Computed values

C6 Na1 S2 Sr2 in No. 156 by DFT (r2SCAN) => cell volume (11 atoms) 182.9 Å³, volume per atom 16.63 Å³
Ag1 Ge1 Mn2 Te4 in No. 121 by r2SCAN+rVV10 => cell volume (16 atoms) 499.8 Å³
Ag1 C12 Hf16 S8 in No. 166 by DFT (r2SCAN) => cell volume (hexagonal axes) 1749 Å³, number of atoms in the cell 111, volume per atom 15.76 Å³
Mo2 Ni6 Ru3 W1 in No. 12 by DFT (r2SCAN) => cell volume 298.8 Å³, number of formula units Z 2
NbTi3Si2Ge2 in Pmmm by DFT (r2SCAN) => cell volume (Z = 1) 124.6 Å³
Al3 P1 Sb2 in No. 119 by DFT (PBE) => cell volume (12 atoms) 321.5 Å³
TaWSeS3 in Pm by r2SCAN+rVV10 => cell volume 116.5 Å³, number of atoms in the cell 6
As1 Li2 P1 Zn2 in No. 115 by BLYP => cell volume 106.5 Å³, number of atoms in the cell 6
Rh1 Sb1 Te1 in No. 14 by DFT (r2SCAN) => cell volume (12 atoms) 277.9 Å³
Ti4CoO8 in C2/m by DFT (r2SCAN) => cell volume 287.7 Å³, number of atoms in the cell 26
Bi3 Cl1 O2 S1 Se1 in No. 107 by r2SCAN+rVV10 => cell volume (Z = 2) 343.7 Å³, volume per atom 21.48 Å³
C1 Hf3 Zr3 in No. 1 by DFT (PBEsol) => cell volume (7 atoms) 140.0 Å³
Sr2MnO2F2 in I4/mmm by DFT (PBEsol) (remark: not the ground state) => cell volume 199.0 Å³, number of formula units Z 2
Al3 Ga3 N5 P1 in No. 156 by PET-MAD-S 1.6 (machine-learned potential) => cell volume (12 atoms) 145.2 Å³
Cd1 Mg1 O4 Zn2 in No. 6 by SevenNet-0 (machine-learned potential) => cell volume (8 atoms) 112.4 Å³
PbGe in F-43m by DFT (PBE) => cell volume (Z = 4) 265.6 Å³, volume per atom 33.20 Å³
Ge1 N2 Zr1 in No. 166 by PET-OMat-S (machine-learned potential) => cell volume (hexagonal axes, 12 atoms) 158.6 Å³
Co1 Cs2 S2 in No. 72 by DFT (PBE) => cell volume (Z = 4) 649.8 Å³
Si6 Ta1 V1 Zr1 in No. 3 by DFT (PBEsol) => cell volume (Z = 1) 129.2 Å³, volume per atom 14.36 Å³
Ca2 Fe1 Ge3 Ir4 in No. 115 by DFT (r2SCAN) => cell volume (10 atoms) 177.3 Å³
Au1 Co2 In1 in No. 123 by DFT (PBEsol) => cell volume 56.53 Å³, number of formula units Z 1
GaS in R-3m by DFT (r2SCAN) => cell volume (hexagonal axes, 12 atoms) 270.7 Å³, volume per atom 22.56 Å³
F6 K3 La1 in No. 164 by DFT (r2SCAN) => cell volume 369.2 Å³, number of formula units Z 2
Ag1 Cu1 Hf2 K2 S6 in No. 38 by rev-vdW-DF2 => cell volume 517.5 Å³, number of formula units Z 2, volume per atom 21.56 Å³